DFT results

AgAuPSbSr2 (Cm, #8); r2SCAN+D4; conventional cell volume (Z = 4): 614.6 Å³
V3In (P4/mmm); HISS; cell volume V (Z = 1): 59.13 Å³
AlNb2Ru5 (Pmmm, #47); DFT-PBEsol; cell volume V: 115.4 Å³; number of formula units Z: 1
Co4Ni2Pt (R3m, #160); EAM (force field); volume of the conventional unit cell (hexagonal axes, Z = 3): 244.7 Å³; volume per atom: 11.65 Å³
DyVCr11 (Imm2); DFT-PBE; unit-cell volume: 344.2 Å³; number of formula units Z: 2; volume per atom: 13.24 Å³
MgCrP (Pnma); DFT (r2SCAN); unit cell volume: 189.4 Å³; number of atoms in the cell: 12; volume per atom: 15.78 Å³
BaMg3O5Sr (Imm2, #44); rigid-ion Morse (force field); conventional cell volume: 275.7 Å³; number of atoms in the cell: 20; volume per atom: 13.79 Å³
ClKO4 (I41/a, #88); DFT-PBEsol; conventional cell volume: 361.4 Å³; number of atoms in the cell: 24
GeNbV4 (Cmmm, #65); hybrid DFT (HSE06); unit cell volume (Z = 2): 169.0 Å³; volume per atom: 14.09 Å³
ZrTiO4 (P2/c); DFT (LDA); conventional cell volume (12 atoms): 149.3 Å³
Al3AuLa3Si2 (P-62m, #189); DFT-PBEsol; unit-cell volume: 198.0 Å³; number of atoms in the cell: 9
Lu2O6TiY (R32, #155); SevenNet-l3i5+D3(BJ) (machine-learned potential); volume of the conventional unit cell (hexagonal axes, Z = 3): 401.6 Å³
CrGa4 (Im-3m, #229); hybrid DFT (HSE06); unit-cell volume (10 atoms): 175.5 Å³
Rb2LiAs7 (R3); HSEsol; unit-cell volume (hexagonal axes, Z = 3): 972.6 Å³
NiSn2Zr6 (P-62m, #189); DFT (r2SCAN); volume of the unit cell: 193.7 Å³; number of formula units Z: 1
Ca3Sn2PbTe6 (C2/m); r2SCAN-L; unit cell volume (24 atoms): 789.5 Å³